First-principles data

ZnHf2S4 in Fd-3m by r²SCAN -> smallest principal value of ħω_p 3.27 eV, intermediate-to-maximum principal plasma frequency ratio 1, integrated solar absorptance A_sol of an optically flat surface 56 %, visible light transmittance of a film 10 nm thick 91 %, −Re(ε)/Im(ε) at a wavelength of 633 nm 0.00, reflectivity R(λ = 633 nm) 3 %